Calculated properties

formula & symmetry & case & functional & result \\
\hline
(101)-oriented C₁₂H₁₂CdN₁₂ surface & P1̄, triclinic & top layer a half-occupied layer of N, then C, a half-occupied layer of N and C & r²SCAN+rVV10 & cleavage energy E_cl 18.2 meV/Å²; filled surface-state position with respect to the VB maximum 0.29 eV; half the trace of the surface stress tensor (tensile positive) 0.1 N/m \\
(010)-oriented O₃Sn₂Sr surface & Pcca, orthorhombic & top layer 2 Sn, then 3 O & r²SCAN+rVV10 & cleavage energy E_cl 9.6 meV/Å²; half the trace of the surface stress tensor (tensile positive) 0.0 N/m \\
(101̄)-oriented O₂Te surface & P1̄, triclinic & top layer O, then Te & r²SCAN+rVV10 & cleavage energy E_cl 35.1 meV/Å²; half the trace of the surface stress tensor (tensile positive) 0.0 N/m \\